Y2GeO5 (space group Pnma), at 300 K; DFT (r2SCAN); lattice contribution to the thermal conductivity 8.8 W/m·K; lattice thermal conductivity κ_pure of isotopically pure material 8.8 W/m·K; lattice thermal conductivity including grain-boundary scattering (100 nm grains) 4.9 W/m·K; lattice thermal diffusivity 3.6 mm²/s; isochoric heat capacity per unit volume 2.43 MJ/(m³ K); heat-capacity-weighted phonon–phonon linewidth in per cent of frequency 2.0
Hf3Si2 on AlGaSb2(001); DFT (r2SCAN); interfacial energy 0.66 J/m²
ScHf2Al3 (space group Imma); DFT (r2SCAN); unsigned on-site spin magnetic moment (Sc, w/ SOC) 0.27 Bohr magnetons; total spin magnetization with SOC 0.56 μB per formula unit
Be–BeTe(001) interface; DFT (r2SCAN); interfacial energy 1.71 J/m²
Ca2NbVO6 (space group P-1); r2SCAN+U; bulk modulus 177 GPa
Cs5Nb2S4Cl9 (space group Immm), valence-band holes; r2SCAN + SOC; Seebeck coefficient at 300 K and a carrier concentration of 1e+18 cm⁻³ 666 uV/K; Seebeck coefficient at 300 K and a carrier concentration of 1e+19 cm⁻³ 467 uV/K; Seebeck coefficient at 300 K and a carrier concentration of 1e+20 cm⁻³ 266 uV/K; Seebeck coefficient at 300 K and a carrier concentration of 1e+21 cm⁻³ 47 uV/K
BeMnO2 (space group I-42d); DFT-PBEsol (remark: not the ground state; doubtful); mh* (harmonic average over directions) 2.621 m_e
Ba7AgAu4 (space group Cm); DFT (r2SCAN); density of states at the Fermi energy 0.68 per eV per atom